Computed values

Task: estimate the r²SCAN result for a self-localized hole in ilmenite-type magnesium metagermanate.
Answer: trapping energy 0.81 eV, level above valence band 2.16 eV and distortion energy 1.35 eV

Task: estimate the r²SCAN result for a self-localized hole in cubic scandium nitride (remark: no self-trapped carrier was found).
Answer: trapping energy 0.00 eV

Q: What does r2SCAN+rVV10 give for a self-localized electron in Cd4TeSe3 (Pmm2) (remark: no self-trapped carrier was found)?
A: The trapping energy is 0.00 eV.

Q: What does r2SCAN+rVV10 give for a self-trapped hole in InAlAs2 (R3m) (remark: no self-trapped carrier was found)?
A: The trapping energy is 0.00 eV.

Q: What does r²SCAN give for a self-trapped hole in MgB4 (Pnma) (remark: no self-trapped carrier was found)?
A: The trapping energy is 0.00 eV.

Task: estimate the r2SCAN+rVV10 result for a self-trapped electron in HgZnSe2 (Pna21) (remark: no self-trapped carrier was found).
Answer: trapping energy 0.00 eV

Task: estimate the r²SCAN result for a self-localized hole in aluminum arsenate (P3121).
Answer: trapping energy 0.84 eV, level above valence band 2.23 eV, distortion energy 1.39 eV and hopping barrier 0.42 eV

Task: estimate the r²SCAN result for a self-trapped electron in AgMgGaF6 (P-31c) (remark: no self-trapped carrier was found).
Answer: trapping energy 0.00 eV

Q: What does r²SCAN give for a self-localized electron in Cu2InBSe4 (I-4) (remark: no self-trapped carrier was found)?
A: The trapping energy is 0.00 eV.

Q: What does r²SCAN give for a self-localized hole in Ag2BeSiS4 (I-4) (remark: no self-trapped carrier was found)?
A: The trapping energy is 0.00 eV.

Task: estimate the r2SCAN+rVV10 result for a self-trapped hole in CdZn3Te4 (P-43m) (remark: no self-trapped carrier was found).
Answer: trapping energy 0.00 eV

Q: What does r2SCAN+rVV10 give for a self-localized hole in Cu2InAlTe4 (I-4) (remark: no self-trapped carrier was found)?
A: The trapping energy is 0.00 eV.

Q: What does r²SCAN give for a self-localized hole in pyrite-type ruthenium ditelluride (remark: no self-trapped carrier was found)?
A: The trapping energy is 0.00 eV.

Task: estimate the r²SCAN result for a self-localized electron in InAl7N8 (Cm) (remark: no self-trapped carrier was found).
Answer: trapping energy 0.00 eV

Task: estimate the r²SCAN result for a self-trapped hole in BaSm2PtO5 (P4/mbm).
Answer: trapping energy 0.41 eV, level above valence band 1.18 eV, distortion energy 0.77 eV and hopping barrier 0.25 eV

Q: What does r²SCAN give for a self-localized electron in AgCuHgGeS4 (I-4) (remark: no self-trapped carrier was found)?
A: The trapping energy is 0.00 eV.

Task: estimate the r²SCAN result for a self-localized hole in rutile magnesium fluoride (P42/mnm).
Answer: trapping energy 1.42 eV, level above valence band 3.50 eV, distortion energy 2.08 eV and hopping barrier 0.06 eV

Q: What does r²SCAN give for a self-localized electron in monoclinic Cu2SiS3?
A: The trapping energy is 0.06 eV, the level below conduction band is 0.70 eV and the distortion energy is 0.64 eV.

Q: What does r²SCAN give for a self-trapped electron in Zn2SiO4 (I-42d) (remark: no self-trapped carrier was found)?
A: The trapping energy is 0.00 eV.

Q: What does r²SCAN give for a self-trapped hole in La2MgPtO6 (P21/c)?
A: The trapping energy is 0.34 eV, the level above valence band is 0.99 eV, the distortion energy is 0.65 eV and the hopping barrier is 0.13 eV.

Q: What does r²SCAN give for a self-localized electron in CaMgSe2 (R-3m) (remark: no self-trapped carrier was found)?
A: The trapping energy is 0.00 eV.

Q: What does r²SCAN give for a self-localized hole in barium titanate (Amm2) (remark: By its imaginary polar vibration the perfect crystal would distort at 0 K, and these numbers are for the undistorted form)?
A: The trapping energy is 0.31 eV, the level above valence band is 1.18 eV, the distortion energy is 0.87 eV and the hopping barrier is 0.22 eV.

Q: What does r2SCAN+rVV10 give for a self-trapped hole in Ag2ZnSiTe4 (I-4) (remark: no self-trapped carrier was found)?
A: The trapping energy is 0.00 eV.

Q: What does r²SCAN give for a self-localized electron in chalcopyrite MgSnP2 (remark: no self-trapped carrier was found)?
A: The trapping energy is 0.00 eV.

Task: estimate the r2SCAN+rVV10 result for a self-localized hole in C17H17O5P (P21) (remark: no self-trapped carrier was found).
Answer: trapping energy 0.00 eV

Q: What does r²SCAN give for a self-localized hole in Sr6YAl(BO3)6 (R-3)?
A: The trapping energy is 0.98 eV, the level above valence band is 2.31 eV and the distortion energy is 1.33 eV.

Q: What does r²SCAN give for a self-localized electron in BaV8O21 (P-1)?
A: The trapping energy is 0.18 eV, the level below conduction band is 0.65 eV and the distortion energy is 0.47 eV.

Task: estimate the r²SCAN result for a self-localized hole in AgCd2AlS4 (I-42m) (remark: no self-trapped carrier was found).
Answer: trapping energy 0.00 eV

Q: What does r²SCAN give for a self-trapped electron in Mo2O4(P2O7) (Pnma)?
A: The trapping energy is 0.78 eV, the level below conduction band is 1.78 eV, the distortion energy is 1.00 eV and the hopping barrier is 0.37 eV.

Q: What does r²SCAN give for a self-trapped electron in BaSi2O2N2 (Pbcn) (remark: no self-trapped carrier was found)?
A: The trapping energy is 0.00 eV.

Task: estimate the r2SCAN+rVV10 result for a self-localized hole in indium monotelluride (R-3m) (remark: no self-trapped carrier was found).
Answer: trapping energy 0.00 eV

Task: estimate the r²SCAN result for a self-localized electron in O3-NaRhO2.
Answer: trapping energy 0.19 eV, level below conduction band 1.01 eV and distortion energy 0.82 eV